Calculated properties

InCu2 (Cmcm, #63) | MACE-MPA-0 (machine-learned potential) | unit cell volume: 185.4 Å³ | number of formula units Z: 4
AgGa5SeS7 (R3m, #160) | PET-OMat-S (machine-learned potential) | unit cell volume (hexagonal axes, Z = 3): 853.6 Å³ | volume per atom: 20.32 Å³
EuLiSb (Pnma, #62) | r2SCAN+rVV10 | unit cell volume (12 atoms): 307.0 Å³
Al4Fe3MnY2C2 (Fmmm, #69) | r²SCAN | unit-cell volume: 655.4 Å³ | number of formula units Z: 4
Pb3AgLa5 (P63/mcm, #193) | GGA-PBE | cell volume: 589.4 Å³ | number of formula units Z: 2
YAlAs2 (I4/mcm) | r2SCAN+rVV10 | conventional cell volume: 331.4 Å³ | number of formula units Z: 4
BaSiS3 (P21/c, #14) | r2SCAN+rVV10 | unit-cell volume: 1028 Å³ | number of atoms in the cell: 40 | volume per atom: 25.70 Å³
RhSbS3 (P21/m, #11) | r2SCAN+rVV10 | unit cell volume: 206.0 Å³ | number of formula units Z: 2
ordered Mg0.125Zn0.875O (P3m1, #156) | GGA-PBE | unit cell volume: 198.1 Å³ | number of atoms in the cell: 16
cubic strontium chloride | PET-OMAD-S (machine-learned potential) | unit cell volume (Z = 4): 329.6 Å³ | volume per atom: 27.47 Å³
TeO3 (Pnna) | GGA-PBEsol | unit-cell volume: 210.5 Å³ | number of formula units Z: 4 | volume per atom: 13.16 Å³
AgPd14Mn (P4/mmm, #123) | r²SCAN | cell volume V: 241.0 Å³ | number of atoms in the cell: 16